## Ce4ReBr5 in C2/m
r2SCAN+U results
atomic volume: 34.7 Å^3/atom

## V3Ru7 in Immm
r2SCAN results
atomic volume: 13.4 Å^3/atom

## Sc3RuSi3 in Pnma
r2SCAN results
atomic volume: 17.1 Å^3/atom

## Nb2IrS6 in C2/m
rev-vdW-DF2 results
atomic volume: 19.2 Å^3/atom

## RbCsK3F5 in Cm
r2SCAN results
atomic volume: 21.1 Å^3/atom

## ScSiSe in P4/nmm
r2SCAN results
atomic volume: 18.8 Å^3/atom

## Hf3ZrCo2 in Fmm2
r2SCAN results
atomic volume: 18.1 Å^3/atom

## K3Zn2FeF9 in C2/m
r2SCAN+U results
atomic volume: 13.5 Å^3/atom

## GeMoO4 in I4_1md
r2SCAN+U results
atomic volume: 10.4 Å^3/atom

## CdTa2Mo in P4/mmm
MS-B86bl results
atomic volume: 17.8 Å^3/atom

## CaSc2Mg in P4mm
r2SCAN results
atomic volume: 27.9 Å^3/atom

## CdHgS2 in P3m1, periodic 2/2 multilayer
PET-OMAD-S+D3(BJ) (machine-learned potential) results
atomic volume: 24.3 Å^3/atom

## Cu3AgO4 in Pmmm
r2SCAN results
atomic volume: 11.6 Å^3/atom

## ZrPbO4 in I-4m2
LDA results
atomic volume: 14.9 Å^3/atom

## V3MoRu in C2/m
r2SCAN results
atomic volume: 13.7 Å^3/atom

## BiCrTaO6 in Cmm2
r2SCAN+U results
atomic volume: 12.2 Å^3/atom

## L11 PdAg in R-3m
PBEsol results
atomic volume: 15.6 Å^3/atom

## Rb2LiPbI5 in Cmc2_1
r2SCAN+rVV10 results
atomic volume: 40.6 Å^3/atom

## Fe4AlGaB4 in C2/m
PBEsol results
remark: doubtful: it relaxed to a cell whose proportions differ from the given one's by over 8%
atomic volume: 8.9 Å^3/atom

## Nb3N2 in R-3c
r2SCAN results
atomic volume: 12.4 Å^3/atom

## Sr8Bi4H2O in I4/mmm
r2SCAN+rVV10 results
atomic volume: 29.5 Å^3/atom

## SrAg2GeSe2S2 in C2
r2SCAN results
atomic volume: 24.2 Å^3/atom

## Ni6ZnP in R-3m
r2SCAN results
atomic volume: 10.8 Å^3/atom

## VFeRhPt in Pmmm
r2SCAN results
atomic volume: 13.7 Å^3/atom